CsLuS2 (P63/mmc, No. 194) was studied in r²SCAN, where its unit-cell volume (Z = 2) equals 222.0 Å³ and its volume per atom equals 27.75 Å³.
Within r²SCAN+rVV10, FeInIrS5 (P2/m, No. 10) is found to have a cell volume of 616.6 Å³ and a number of formula units Z of 4.
Zn6SeTe5 (P3m1, No. 156) was studied in LDA, where its conventional cell volume (12 atoms) equals 316.9 Å³.
Lu3Sc4MgIr8 (P4/mmm, No. 123) was studied in r²SCAN, where its unit cell volume equals 273.3 Å³ and its number of atoms in the cell equals 16.
Cd5S4Te (I-4, No. 82) was studied in SevenNet-0 (machine-learned potential), where its conventional cell volume equals 559.3 Å³ and its number of formula units Z equals 2.
Within GGA-PBEsol, antiperovskite Ca3NBi is found to have a unit cell volume (5 atoms) of 114.1 Å³.
chalcopyrite magnesium germanium arsenide was studied in r²SCAN, where its unit cell volume (16 atoms) equals 394.4 Å³ and its volume per atom equals 24.65 Å³.
Zr4C2Bi (R-3m, No. 166) was studied in r²SCAN, where its volume of the unit cell (hexagonal axes, Z = 3) equals 384.1 Å³ and its volume per atom equals 18.29 Å³.
Within MACE-MPA-0 (machine-learned potential), ScBi2GaO6 (R-3) is found to have a unit cell volume (hexagonal axes) of 401.8 Å³ and a number of atoms in the cell of 30.
Within GGA-PBE, YInN2 (R-3m, No. 166) is found to have a unit-cell volume (hexagonal axes, Z = 3) of 165.3 Å³ and a volume per atom of 13.77 Å³.
Ta5Pb (Cmmm, No. 65) was studied in OFR2, where its unit cell volume equals 222.3 Å³ and its number of formula units Z equals 2.
Pt15AlSn4 (P4/mmm) was studied in r²SCAN, where its cell volume V equals 319.8 Å³ and its number of formula units Z equals 1.
Within r²SCAN, Mg31Zn8RuO40 (P4/mmm, No. 123) is found to have a unit-cell volume (Z = 1) of 752.8 Å³ and a volume per atom of 9.410 Å³.
Within r²SCAN+rVV10, Ta4WAs5 (I41, No. 80) is found to have a cell volume (Z = 4) of 677.2 Å³.
CsNa2CdF5 (Immm) was studied in GGA-PBEsol, where its cell volume equals 302.3 Å³ and its number of formula units Z equals 2.
Within HSE06+D3(BJ), C5N4 (R3c, No. 161) is found to have a cell volume (hexagonal axes) of 775.9 Å³, a number of formula units Z of 6 and a volume per atom of 14.37 Å³.